Simulation summary

Formula; Symmetry; Theory; Result
Lu4Co6NiGa; R-3m; r²SCAN; formation energy from the elements -0.30 eV per atom
tetragonal UNCl; No. 129; HISS; max. atomic spin moment ms 1.593 Bohr magnetons